First-principles data

| Compound | Space group | Case | Method | Result |
|---|---|---|---|---|
| YGe$_{0.233}$Ga$_{0.767}$ | Cmcm, no. 63 | random-alloy phase | r²SCAN | average Ge–Ge nearest-neighbor distance 2.64 Å; avg. NN spacing (Ge–Ga) 2.60 Å; average Ga–Ga nearest-neighbor distance 2.58 Å |
| CoAl$_{0.733}$Zr$_{0.267}$ | Pm$\bar{3}$m, no. 221 | random-alloy phase | r²SCAN | avg. NN spacing (Co–Al) 2.53 Å; avg. NN spacing (Co–Zr) 2.60 Å |
| In$_{0.75}$Gd$_{1.25}$O$_{3}$ | Ia$\bar{3}$, no. 206 | random-alloy phase | r²SCAN | avg. NN spacing (In–O) 2.23 Å; avg. NN spacing (Gd–O) 2.31 Å |
| Ga1.9Al0.1Se3 | Cc | random alloy | r²SCAN | avg. NN spacing (Ga–Se) 2.43 Å; avg. NN spacing (Al–Se) 2.41 Å |
| Cu2ZnSi0.375Sn0.625S4 | Pmn21 | random alloy | r²SCAN | avg. NN spacing (Si–S) 2.17 Å; avg. NN spacing (Sn–S) 2.42 Å |
| InP$_{0.378}$Sb$_{0.622}$ | F$\bar{4}$3m, no. 216 | random-alloy phase | r²SCAN+rVV10 | avg. NN spacing (In–P) 2.59 Å; avg. NN spacing (In–Sb) 2.80 Å |
| Bi$_{2}$Te$_{2}$Se$_{0.4}$S$_{0.6}$ | R$\bar{3}$m, no. 166 | random-alloy phase | r²SCAN+rVV10 | avg. NN spacing (Bi–Se) 3.07 Å; avg. NN spacing (Bi–S) 3.02 Å |
| GdAl$_{0.5}$Ga$_{0.5}$O$_{3}$ | Pnma, no. 62 | random-alloy phase | r²SCAN | avg. NN spacing (Al–O) 1.92 Å; avg. NN spacing (Ga–O) 1.98 Å |
| CdSiAs$_{0.75}$P$_{1.25}$ | I$\bar{4}$2d, no. 122 | random-alloy phase | r²SCAN | avg. NN spacing (Cd–As) 2.64 Å; avg. NN spacing (Cd–P) 2.58 Å; avg. NN spacing (Si–As) 2.35 Å; avg. NN spacing (Si–P) 2.26 Å |